Calculated properties

Q: What does hybrid DFT (HSE06) give for Cs2As3 [Fddd]?
A: The calculated least direct gap is 1.41 eV and the calculated band gap with spin-orbit coupling is 1.29 eV.